| formula | space group | method | energy above hull [meV/atom] | cohesive energy [eV/atom] | states at Fermi level [per eV per atom] | unenhanced Sommerfeld coefficient [mJ/(mol K²)] | density [g/cm³] | formation energy with spin-orbit coupling [eV/atom] |
|---|---|---|---|---|---|---|---|---|
| Nb2WCr | P4/mmm | r2SCAN | 124 | 5.99 | 0.86 | 8.08 | 10.98 | 0.100 |